1. Ca₂InLaSe₄ (space group P2/m, monoclinic): WC cell volume (8 atoms) 221.8 Å³, volume per atom 27.73 Å³
2. Na3As-type sodium phosphide: PBEsol cell volume (Z = 2) 183.7 Å³